Q: What does the study of adsorption in HSE06 (starting from r²SCAN's structures) give for the (101) facet of Ir2 Ni1 Si1 (space group I4/mcm, No. 140)?
A: The ΔE_H* (HSE06) is -0.72 eV, the ΔE_ads(CO) at the HSE06 level is -2.366 eV and the HSE06 adsorption energy difference E_ads(H) − E_ads(CO) is 1.65 eV.

Q: What does the study of adsorption in HSE06 (starting from r²SCAN's structures) give for the (31-1) facet of S1 Zn2 Zr4 (space group C2/m, No. 12)?
A: The ΔE_H* (HSE06) is -1.27 eV, the ΔE_N* (HSE06) is -3.04 eV and the ΔΔE_ads(H − N) from HSE06 hybrid DFT is 1.77 eV.